Simulation summary

Within r²SCAN, TaAu3Zn2 in P4/mmm is found to have an energy above the convex hull of 36 meV per atom, a cohesive energy (E_coh) of 3.70 eV per atom, a DOS at E_F of 0.34 per eV per atom, an unenhanced Sommerfeld coefficient γ of 4.80 mJ/(mol K²), a volumetric mass density of 15.42 g/cc and a ΔH_f (incl. SOC) of -0.186 eV per atom.
Ca2Pt4Zn5 in Fmmm was studied in r²SCAN, where its energy above the convex hull equals 74 meV per atom, its cohesive energy (E_coh) equals 3.80 eV per atom, its DOS at E_F equals 0.23 per eV per atom, its unenhanced Sommerfeld coefficient γ equals 5.9 mJ/(mol K²), its volumetric mass density equals 9.77 g/cc and its ΔH_f (incl. SOC) equals -0.663 eV per atom.